Nb₄ReMo [Cmmm] by r²SCAN-L => density of electronic states g(E) within roughly 0.2 eV on either side of the Fermi level 0.596 states/eV per atom
K₂NaGaAs₂ [Ibam] by r²SCAN => calculated direct band gap 1.41 eV
ordered PbSe₀.₈Te₀.₂ [I4/m] by r²SCAN => density ρ 8.033 g/cm3, mean distance to the closest neighbouring atom 3.070 angstrom, unit-cell parameter a 9.870 angstrom, length of lattice vector c 6.279 angstrom, average of the 6 shortest interatomic distances from the Pb site 3.128 angstrom
CsTl₂MnBr₅ [I4/mcm] by r²SCAN+U+rVV10 => me* (DOS) 0.93 m0, effective density of states for electrons at T = 300 K 2.3e+19 cm^-3, energy offset of the next same-spin conduction band 0.25 eV, hole mass 1.6 m0, hole DOS mass mdh 8.7 m0, valence-band effective DOS at 300 K 6.4e+20 cm^-3
Ni₂RuIrAl₄ [R3̄m] by r²SCAN => ρλ figure of merit along the worst transport axis 11.7 ×10⁻¹⁶ Ω m², spin polarization P of the electric current 31 %
K₃Ce₂PuTe₆ [C2/m] by r²SCAN+rVV10 => me* (DOS) 15 m0, effective density of states for electrons at T = 300 K 1.4e+21 cm^-3, energy offset of the next same-spin conduction band 0.00 eV, energy offset to the CBM of the other spin channel 0.87 eV, hole DOS mass mdh 17 m0, valence-band effective DOS at 300 K 1.8e+21 cm^-3
Rb₄NiO₄ [C2/m] by PBEsol => density of electronic states g(E) within roughly 0.2 eV on either side of the Fermi level 0.943 states/eV per atom, spin polarization near the Fermi level -99.52 %, shear modulus (VRH average) 15.01 GPa, aggregate Young's modulus Y (VRH) 38.47 GPa, largest local magnetic moment (spin contribution) 0.900 μB, Voigt-Reuss-Hill Poisson ratio ν_VRH 0.281
Co₈Ga [I4/mmm] by GAM => mean atomic volume 11.4 Å³/atom
SrNiIrSi₂ [I4̄m2] by r²SCAN => formation energy -0.73 eV per atom
BaNiSc2S4 [Cmcm] by r²SCAN => rigidity modulus 45.1 GPa, Young's modulus E 114 GPa, Poisson ratio (ν) 0.27, density ρ 4.28 g/cm3, B 82.4 GPa, elastic anisotropy index Aᵁ 0.13
Al₄TiO₈ [C2/m] by HSE06 => calculated direct band gap 4.19 eV
Rb₃SbAt [C2/m] by r²SCAN+rVV10 => energy above the convex hull 23 meV per atom, density ρ 4.06 g/cm3, E_form (SOC) -0.868 eV per atom
SbAsTe₃ [C2/m] by HSE06 => calculated electronic band gap 0.49 eV
Sr₂Pt₄CuAl₃ [P4̄m2] by r²SCAN => Pt 5d electron count per atom (filled states) 9.2, barycentre of the filled part of the Pt 5d band referenced to the Fermi energy -3.65 eV, Cu 3d electron count per atom (filled states) 9.8, barycentre of the filled part of the Cu 3d band referenced to the Fermi energy -2.50 eV, Al 3p electron count per atom (filled states) 2.2, barycentre of the filled part of the Al 3p band referenced to the Fermi energy -3.39 eV
Cs₂SiTe₂S [C2/m] by r²SCAN+rVV10 => energy separation ΔE to the next valence band 0.02 eV
Be₂InSbN₄ [Pmn2₁] by r²SCAN => calculated electronic band gap 1.94 eV
As₂O₃ [C2], ultrathin sheet, 3 monolayers by HSE06+D3 => calculated Eg (direct) 5.291 eV; vs lab value: bulk As2O3 (monoclinic, P21/c): band gap 4.0 eV
As₂TeSe₂ [C2/m], V_Te by r²SCAN+rVV10 with HSE06 band edges (remark: further charges may be stable; The perfect crystal gains by a distortion that a defect or a carrier set off in another calculation, so it is probably unstable at 0 K, and these numbers are for the undistorted form; From another starting structure this defect rearranged the whole cell, so a lower form exists, its energies are upper limits, and its levels may be wrong) => ZPL (h⁺ capture at q = +1) 0.63 eV, relaxation energy for hole capture in charge state +1 0.65 eV, average phonon energy ⟨ħω⟩ for hole trapping at a defect of charge +1 6 meV, Huang–Rhys factor (lower bound) for hole capture in the +1 charge state 114.4, ΔEb (classical, nonradiative hole capture, q = +1) 0.00 eV
amorphous SnO₂-HfO₂ (29 mol% HfO₂, balance SnO₂) by r²SCAN (remark: a learned potential made the glass) => DC dielectric constant 16.045
AgAlO₂ [Pna2₁] by r²SCAN => upper bound on the polarization switching barrier 64.7 meV per atom, polar well depth ΔE per atom (upper bound) 64.7 meV per atom, energy of the nonpolar reference structure relative to the polar phase 64.7 meV per atom
ScSe₂ [C2/m] by r²SCAN => C11 145 GPa, C12 49.3 GPa, C13 41.8 GPa, C22 77.1 GPa, C23 57.2 GPa, C33 110 GPa
In₁₂Bi₃Sb [P4/mmm] by r²SCAN+rVV10 => In 5s partial density of states at the Fermi level per eV per In atom 0.16, In 5p partial density of states at the Fermi level per eV per In atom 0.24, Bi 6s partial density of states at the Fermi level per eV per Bi atom 0.039, Bi 6p partial density of states at the Fermi level per eV per Bi atom 0.60, Sb 5s partial density of states at the Fermi level per eV per Sb atom 0.048, Sb 5p partial density of states at the Fermi level per eV per Sb atom 0.60
Li8Pb3 [R-3m] by r²SCAN => imaginary part of the interband dielectric function at 3 eV 20, imaginary part of the interband dielectric function at 5 eV 4.5
VCoIr [P6₃/mmc] by r²SCAN => B0 263 GPa